Computed values

Ba2TbNbO6 [I4/m], electrons; r2SCAN with spin–orbit coupling; Seebeck coefficient at 900 K and a carrier concentration of 1e+18 cm⁻³: -770 μV/K; Seebeck coefficient at 900 K and a carrier concentration of 1e+19 cm⁻³: -571 μV/K; Seebeck coefficient at 900 K and a carrier concentration of 1e+20 cm⁻³: -373 μV/K; Seebeck coefficient at 900 K and a carrier concentration of 1e+21 cm⁻³: -179 μV/K
CsNbN2 [Fd-3m]; r²SCAN; energy offset between the first and second valence bands: 0.00 eV
Au2HgS2 [C2/m]; HSE; computed monolayer energy gap: 3.84 eV
Ga2CdTeO6 [C2/c]; r²SCAN; number of electrons in occupied 4d states per Cd atom: 9.9; centre of gravity of the occupied Cd 4d states with respect to the top of the valence band: -6.80 eV; number of electrons in occupied 4s states per Ga atom: 0.5; centre of gravity of the occupied Ga 4s states with respect to the top of the valence band: -5.84 eV; number of electrons in occupied 4p states per Ga atom: 0.8; centre of gravity of the occupied Ga 4p states with respect to the top of the valence band: -3.66 eV
Mg4Te3Se [R3m]; r2SCAN+rVV10 and r2SCAN; main Raman peak position: 282 cm⁻¹; area percentage of the strongest Raman peak: 27; scattering efficiency per unit path length and solid angle of the strongest Raman peak: 33 ×10⁻⁹ per cm per sr; total Raman scattering efficiency S: 120 ×10⁻⁹ per cm per sr; average electronic permittivity ε_el: 4.83
Mn2Nb [Fd-3m]; r²SCAN; ε_2^inter(0.5 eV): 85; ε_2^inter(0.75 eV): 53; ε_2^inter(1 eV): 44; ε_2^inter(1.25 eV): 44; ε_2^inter(1.5 eV): 36; ε_2^inter(2 eV): 26
GaMoVC [P63mc]; r²SCAN; resistivity × MFP, worst axis: 64.5 ×10⁻¹⁶ Ω m²
Cu4MgP2 [R-3m]; r²SCAN; theoretical density: 5.94 g cm⁻³; energy above the convex hull of competing phases: 66 meV/atom; cohesive energy: 3.65 eV/atom; Fermi-level density of states: 0.14 per eV per atom
cubic CdF2 (110)/orthorhombic Ta3N5 (001); r2SCAN+rVV10; separation work: 1.94 J/m²; smallest cross-interface atomic separation: 1.99 Å; interfacial dipole: 0.793 eV
SnCd3Cu9Sb3S13 [R3c]; HSE; magnetic moment per atom: 0.00 μB/atom
Pb2Zr6O [P4/mnc]; r²SCAN; hyperbolic window width ΔE: 0.00 eV; chroma: 2; CIE 1976 lightness (L*): 75.3; CIELAB red–green component: 2; CIELAB b*: 1; lowest principal plasma energy: 2.27 eV
Nb3C2 [R-3c], neutral Nb vacancy, 40-atom cell; GGA-PBEsol; near-Fermi-level density of states (DOS, window half-width ≈ 0.4 eV): 0.424 states/eV per atom
BaAgBi1−xPx (x = 0.5) [P63/mmc], substitutionally disordered alloy; r2SCAN+rVV10; average Ag–Bi bond length: 2.86 Å; average Ag–P bond length: 2.60 Å
KMnCO3F [P-6c2]; r²SCAN (remark: not the ground state); highest spin magnetic moment among all atomic sites: 4.369 μB
Mg5CaAs4 [P-3m1]; PET-OMAD-S (machine-learned potential); Hill-averaged shear modulus G_H: 29.28 GPa; E_VRH: 73.95 GPa; elastic modulus C11: 97.76 GPa; elastic modulus C12: 41.99 GPa; elastic modulus C13: 27.34 GPa; elastic modulus C33: 83.36 GPa
LaBaON [Pmc21]; r²SCAN; mean Bader basin volume V_Bader of Ba: 28.8 Å³; mean Bader basin volume V_Bader of La: 24.0 Å³; mean Bader basin volume V_Bader of O: 19.2 Å³; mean Bader basin volume V_Bader of N: 22.0 Å³
Yb(OH)2Cl [Pnma]; r2SCAN+rVV10; O–H nearest-neighbor distance: 0.97 Å; Yb–O nearest-neighbor distance: 2.28 Å; H–Cl nearest-neighbor distance: 2.45 Å
Ba4Se2BrCl [P2/m]; r2SCAN+rVV10; absolute value of the nuclear quadrupole coupling constant of chlorine: 1.28 MHz; max. NQR freq. (Cl): 0.651 MHz
InAg2 [Cmcm]; HSE; near-Fermi-level density of states (DOS, window half-width ≈ 0.2 eV): 0.243 states/eV per atom
Co3GdB2 [P6/mmm]; r²SCAN; relative change in magnetic moment per unit volumetric strain, (dM/M)/(dV/V): 0.75; modulus of hydrostatic compression: 202 GPa
FeV4Ge3 [I4/mcm]; r²SCAN; V 3d partial density of states at the Fermi level per eV per V atom: 0.54; Fe 3d partial density of states at the Fermi level per eV per Fe atom: 0.54; Ge 4s partial density of states at the Fermi level per eV per Ge atom: 0.003; Ge 4p partial density of states at the Fermi level per eV per Ge atom: 0.049
Pd2Au3Sn2 [C2/m]; r²SCAN; computed band gap with SOC: 0.00 eV
W3Se5S [Cmc21]; HSE; computed bandgap energy: 1.66 eV
BaCaS2 [R-3m]; r²SCAN; ε(0): 12.3
C28H32O4S2 [P-1]; r2SCAN with spin–orbit coupling; spin-splitting energy ΔE (VB): 0.00 meV; linear spin-splitting coefficient for holes: 0.00 eV Å; spin-orbit-induced spin splitting in the conduction band: 0.00 meV; spin-splitting coefficient α_CB: 0.00 eV Å
Pb3CaSe4(100) slab [Pm-3m]; r2SCAN+rVV10; E_surf: 0.41 J/m²
pyrophyllite dehydroxylate (Al2Si4O11), Ru_i; r2SCAN+rVV10, against HSE06's band edges; depth of the defect's deepest level from the nearer band edge: 2.11 eV; donor ionization energy: 2.11 eV; acceptor energy level E_A measured from the top of the valence band: 4.01 eV
Ga4In3Zn2 [P-1]; r²SCAN; number of electrons in occupied 4s states per Ga atom: 1.3; centre of gravity of the occupied Ga 4s states with respect to the Fermi energy: -6.11 eV; number of electrons in occupied 4p states per Ga atom: 2.3; centre of gravity of the occupied Ga 4p states with respect to the Fermi energy: -3.53 eV
SrBi2Ta2O9 [I4/mmm], Bi 4f7/2 core level; HSE; core-level binding energy referenced to the VBM: 155.77 eV
CrBa2O4 [P21/c]; r2SCAN+U; saturation magnetization: 0.098 T
Y3LaB24 [Cmmm]; r²SCAN; lightness in the CIE L*a*b* color space: 45; CIELAB a*: -4; CIELAB b* (+ yellow, − blue): -22; C* value in CIELAB color space: 22
FeTaP [Pnma]; r²SCAN; lightness in the CIE L*a*b* color space: 79; CIELAB a*: 2; CIELAB b* (+ yellow, − blue): 2; C* value in CIELAB color space: 3